Computed values

Ca3Ga3Al [Imm2]; r2SCAN, harmonic; band-edge frequency ratio f_upper/f_lower of the first phononic bandgap calculated with r2SCAN (1 if no gap exists) 1.31; phonon zero-point energy computed with the r2SCAN functional 28.3 meV atom⁻¹; DFT (r2SCAN) vibrational entropy at T = 298 K 249.9 J/(mol K)